r2SCAN gives YbOs3PtSb12 (space group R-3) a net magnetic moment per formula unit of 0.00 μB.
PBEsol predicts that Ta4Nb2PdTe (space group Cmcm) has a net magnetic moment per formula unit of 0.00 μB.
PBEsol predicts that Ni$_3$Pt (space group #194) has a net magnetic moment per formula unit of 2.40 μB.
r²SCAN+rVV10 predicts that InAlBr6 (space group R3) has a net magnetic moment per formula unit of 0.00 μB.
r²SCAN+rVV10 predicts that Cs$_2$SnOSe$_2$ (space group #12) has a net magnetic moment per formula unit of 0.00 μB.
r2SCAN gives K2CdGeO4 (space group I-42m) a net magnetic moment per formula unit of 0.00 μB.
r²SCAN+rVV10 predicts that K3Th4Ir10Si10 (space group I4/mmm) has a net magnetic moment per formula unit of 0.00 μB.
HSE06 predicts that Li$_4$ZnWO$_6$ (space group #12) has a net magnetic moment per formula unit of 0.00 μB.
PBE predicts that Cs2LiAsO4 (space group Cmc21) has a net magnetic moment per formula unit of 0.00 μB.
r2SCAN predicts that NaCaBi (space group F-43m) has a net magnetic moment per formula unit of 0.00 μB.
r2SCAN gives CaFeIr (space group #74) a net magnetic moment per formula unit of 0.00 μB.
r2SCAN predicts that Zr2Mo3Co (space group R-3m) has a net magnetic moment per formula unit of 0.00 μB.
r2SCAN gives VNi$_4$Ga$_3$ (space group #123) a net magnetic moment per formula unit of 0.00 μB.
HSE06 predicts that ScSbO4 (space group P21/c) has a net magnetic moment per formula unit of 0.00 μB.
r2SCAN gives TiMoB$_4$ (space group #47) a net magnetic moment per formula unit of 0.00 μB.
r2SCAN predicts that caesium zirconate (space group #63) has a net magnetic moment per formula unit of 0.00 μB.